crystal & space group & method & result \\
\hline
Ca2PdZn5 & Cmcm & r²SCAN & volume of the conventional unit cell 616.6 Å³; number of atoms in the cell 32 \\
hexagonal Sc5 Sn3 & P6$_{3}$/mcm & PET-OMATPES (a learned potential that was trained on r2SCAN), at its own relaxed structure and not DFT's & unit-cell volume (16 atoms) 375.8 Å³ \\
monoclinic F8 In1 K4 Li1 & C2/m & PBE+D4 & conventional cell volume 478.6 Å³; number of atoms in the cell 28 \\
orthorhombic As2 Mn1 Nd2 & Cmcm & GGA-PBE & volume of the unit cell 476.0 Å³; number of atoms in the cell 20; volume per atom 23.80 Å³ \\
Co4Ni8Cu & C2/m & GGA-PBEsol & unit cell volume 271.8 Å³; number of atoms in the cell 26 \\
marcasite-type NiSb$_{2}$ & - & r2SCAN+rVV10 & unit-cell volume 125.2 Å³; number of formula units Z 2; volume per atom 20.86 Å³ \\
trigonal Si1 Zn2 & P$\bar{3}$m1 & rSCAN & volume of the unit cell 43.34 Å³; number of formula units Z 1; volume per atom 14.45 Å³ \\
ZrGa2-type TiAl$_{2}$ & - & N12 & conventional cell volume (12 atoms) 184.7 Å³ \\
orthorhombic H4 Ir1 Ra2 & Immm & r²SCAN & conventional cell volume 292.7 Å³; number of atoms in the cell 14 \\
cubic Hf1 Mo1 Pd1 Zr1 & F$\bar{4}$3m & r²SCAN & conventional cell volume 289.3 Å³; number of atoms in the cell 16; volume per atom 18.08 Å³ \\
Ta4VTi5 & P4/mmm & GGA-PBEsol & volume of the unit cell 164.2 Å³; number of formula units Z 1 \\
rhombohedral N4 Ta1 Zr3 & R$\bar{3}$m & r2SCAN+rVV10 & cell volume (hexagonal axes, 24 atoms) 278.9 Å³ \\
hexagonal La2 Lu1 O6 Sc1 & P$\bar{6}$m2 & SevenNet-l3i5 (machine-learned potential) & volume of the conventional unit cell (Z = 1) 157.5 Å³; volume per atom 15.75 Å³ \\
tetragonal Co1 Si2 & I4/mcm & OFR2 & unit cell volume 142.1 Å³; number of atoms in the cell 12 \\
orthorhombic Ba2 Hf3 O9 Sr1 & Cmmm & MACE-MPA-0 (machine-learned potential) & unit cell volume 439.3 Å³; number of atoms in the cell 30 \\
BaSrO2 & P-3m1 & MACE-MPA-0 (machine-learned potential) & conventional cell volume (8 atoms) 156.5 Å³ \\
zinc-blende AlP & F-43m & GFN1-xTB (tight binding) & unit cell volume (8 atoms) 172.0 Å³ \\
monoclinic S3 Se1 Sn1 Ti1 & Pm & r2SCAN+D3(BJ) & unit-cell volume (Z = 1) 132.7 Å³; volume per atom 22.12 Å³ \\
TaMoZn4 & F-43m & r²SCAN & cell volume V 337.7 Å³; number of atoms in the cell 24 \\
tetragonal Pb2 Se3 Zn1 & I4/mmm & rev-vdW-DF2 & volume of the conventional unit cell (12 atoms) 318.4 Å³ \\
tetragonal C1 Fe4 Sn1 Zr2 & P4/mmm & GGA-PBEsol & unit cell volume (8 atoms) 103.0 Å³ \\
tetragonal Cu1 Mg1 Y2 & P4/mmm & r²SCAN & unit cell volume 97.67 Å³; number of formula units Z 1 \\
TiO2 & P42/nmc & MACE-MPA-0 (machine-learned potential) & volume of the conventional unit cell (Z = 2) 62.83 Å³ \\
tetragonal Pb2 Pd1 & I4/mmm & rev-vdW-DF2 & unit-cell volume (Z = 2) 146.7 Å³ \\